- (100) BeInGaTe$_4$ surface [I$\bar{4}$], against: TiO2: band alignment in G0W0 (on r²SCAN's bands) hole barrier height Φ$_h$ from rutile-phase TiO$_2$ (G0W0) -1.73 eV, G₀W₀ limiting barrier height for carriers from rutile TiO$_2$ -1.73 eV
- Na$_2$BeSiO$_4$ [Cm]: DFT-r2SCAN computed smallest direct band-gap energy E$_g$,dir 4.27 eV
- cubic SrVO$_3$, double counting: following, kelvin: 600: PBEsol+DMFT at 600 K magnetic-ion contribution to the states at the poorer edge of the DMFT gap (0 if there is no gap or a wide band sets it) 0.0 %
- beta1-NiZn [P4/mmm]: r²SCAN, from the optical spectrum ω$_p$,intra 6.47 eV
- K$_2$SO$_4$ [P6$_3$mc]: DFT-r2SCAN electronic dielectric permittivity ε$_{el}$ (r2SCAN meta-GGA) 2.11
- CsCl-type RhAl, under 6 GPa: rev-vdW-DF2 computed electronic band gap 0.00 eV
- CaPd2 [Fd-3m], on the lattice of BaPd2: DFT-PBE N(E) within ~0.2 eV of E$_F$ 0.584 states/eV per atom
- NaBi2TaO6 [R3]: DFT-HSE06 computed smallest direct band-gap energy E$_g$,dir 4.45 eV, density 8.18 g/cm^3, decomposition energy ΔE$_d$ (compound minus competing phases) 52 meV atom⁻¹